First-principles data

## ScTiPd6 [P4/mmm, tetragonal]
GGA-PBEsol results
unit cell volume: 118.9 Å³
number of formula units Z: 1

## R-Nb2O5
GGA-PBEsol results
cell volume V (Z = 2): 194.6 Å³

## KIrSe2 [P-3m1]
Hartree-Fock+SOC results
cell volume V (4 atoms): 99.54 Å³

## Pd4SeS7 [R3, rhombohedral]
SevenNet-0 (machine-learned potential) results
cell volume V (hexagonal axes): 633.9 Å³
number of formula units Z: 3
volume per atom: 17.61 Å³

## TaNbP2 [Imm2, orthorhombic]
rVV10 results
unit cell volume: 130.5 Å³
number of formula units Z: 2

## SiS2 [Pna21, orthorhombic]
LDA results
unit cell volume (12 atoms): 244.5 Å³
volume per atom: 20.38 Å³

## BaCaCd2Ag2 [P-3m1]
HSE results
unit cell volume: 174.3 Å³
number of formula units Z: 1
volume per atom: 29.06 Å³

## MoIr3 [P63/mmc]
optB86b-vdW results
cell volume (8 atoms): 116.1 Å³
volume per atom: 14.51 Å³